Calculated properties

| Compound | Symmetry | Functional | Result | observed |
|---|---|---|---|---|
| Mg(HSeO₃)₂·4H₂O | C2/c | r2SCAN+rVV10 and r2SCAN | Fröhlich α (electrons) 6.42; effective longitudinal optical phonon frequency 65 meV | - |
| hexagonal La₂O₃ | P3̄m1 | DFT-r2SCAN | B/G 2.86; longitudinal speed of sound 5.21 km/s; transverse sound velocity 2.55 km/s; Debye sound velocity vD 2.86 km/s; TD 335 K; κL,min 0.89 W/mK | Debye temperature 433 K |
| Ta₂Co₃Si | P6₃/mmc | r2SCAN, from the Fermi surface | mean plasma frequency 2.92 eV | - |
| Ba₈PtSi₂O₁₄ | C2/m | DFT-r2SCAN | energy above the hull (EAH) 0.0 meV/atom; cohesive energy Ec 5.73 eV/atom; D_calc 6.20 g/cm³; formation energy with SOC -2.887 eV/atom | - |